DFT results

1. cubic Sc2GeSe4 (Fd-3m, no. 227): HSE06 calculated minimum direct band gap 1.30 eV
2. trigonal Na2BaCoV2O8 (P-3, no. 147): r2SCAN+U shifted to the HSE06 gap long-wavelength index of refraction 1.98, ε∞ 3.94, refractive index n (λ = 589 nm) 2.04, optical birefringence (λ → ∞) 0.034, Δn at 589 nm 0.033, Abbe number (νd) 23
3. monoclinic MnAu2 (C2/m, no. 12): optPBE-vdW net magnetic moment μ 0.0 Bohr magnetons per atom; vs expt.: MnAu2 (tetragonal, I4/mmm): saturation moment per atom = 1.16 μB (in a saturating field, field-induced ferromagnetic state, extrapolated to infinite field and 0 K, magnetization)
4. monoclinic La8IrCu2 (C2/m, no. 12): r2SCAN width of the photon-energy range with hyperbolic dispersion 0.00 eV, mean imaginary dielectric constant ε₂ due to interband transitions at wavelengths of 800 to 2500 nm 51
5. tetragonal Fe5CoRh2 (I4/mmm, no. 139): r2SCAN ε1 at 633 nm 4.4, absorptive part ε2 of the complex permittivity for 633 nm light 23
6. triclinic Nd2Mo4O15 (P-1, no. 2): HSE06 (remark: 4f levels left out) calculated minimum direct band gap 4.54 eV
7. tetragonal Sc3Pb (I4/mmm, no. 139): r2SCAN average volume per atom 24 Å³ per atom
8. tetragonal LaIr2Ga2 (101) (I4/mmm, no. 139), outermost layer Ga, subsurface Ir: r2SCAN isotropic surface stress f (tensile positive) 0.9 N/m